DFT results

HfSSe (P3m1, trigonal) was studied in PET-MAD-S 1.6+D3(BJ) (machine-learned potential), where its volume of the conventional unit cell equals 70.92 Å³ and its number of formula units Z equals 1.
Pb4SnSe3Te2 (I4mm, tetragonal) was studied in PBEsol, where its volume of the conventional unit cell equals 603.0 Å³ and its number of atoms in the cell equals 20.
B19 TiAu was studied in r2SCAN+rVV10, where its volume of the conventional unit cell equals 66.56 Å³ and its number of atoms in the cell equals 4.
CaLa3Al8 (P3m1, trigonal) was studied in PET-MAD-S 1.6 (machine-learned potential), where its volume of the conventional unit cell equals 268.5 Å³ and its number of formula units Z equals 1.
Within PET-OMAD-S (machine-learned potential), InAl5PAs5 (Pmm2, orthorhombic) is found to have a volume of the conventional unit cell of 279.3 Å³, a number of formula units Z of 1 and a volume per atom of 23.27 Å³.
AcScTeO6 (P312, trigonal) was studied in r2SCAN, where its volume of the conventional unit cell (Z = 1) equals 132.8 Å³ and its volume per atom equals 14.75 Å³.
Within MACE-MPA-0 (machine-learned potential), Zr2SiN3 (P-3m1, trigonal) is found to have a volume of the conventional unit cell of 65.55 Å³ and a number of formula units Z of 1.
Within r2SCAN, GaAlI4 (C2/c, monoclinic) is found to have a volume of the conventional unit cell of 1020 Å³, a number of formula units Z of 4 and a volume per atom of 42.52 Å³.
MnFePt2Ni2 (P2, monoclinic) was studied in PET-OMat-S (machine-learned potential) (remark: doubtful), where its volume of the conventional unit cell (Z = 1) equals 78.25 Å³.
CaCu2Se2 (P-3m1, trigonal) was studied in GAM, where its volume of the conventional unit cell equals 108.0 Å³ and its number of atoms in the cell equals 5.
Ti2Nb2CN3 (C2/m) was studied in PET-OMat-S (machine-learned potential), where its volume of the conventional unit cell (Z = 2) equals 168.5 Å³.
Li59RhNb12O60 (P2/m, monoclinic) was studied in r2SCAN, where its volume of the conventional unit cell (Z = 1) equals 1276 Å³ and its volume per atom equals 9.670 Å³.
Sc4AuGa3 (P4/mmm, tetragonal) was studied in r2SCAN, where its volume of the conventional unit cell (8 atoms) equals 152.0 Å³.
Within r2SCAN, MnPd7 (Fm-3m, cubic) is found to have a volume of the conventional unit cell (32 atoms) of 477.8 Å³.
AgPS3 (C2/m, monoclinic) was studied in SevenNet-0 (machine-learned potential), where its volume of the conventional unit cell (Z = 4) equals 492.6 Å³.
YNi2B2C (I4/mmm, tetragonal) was studied in HSEsol, where its volume of the conventional unit cell (12 atoms) equals 124.9 Å³.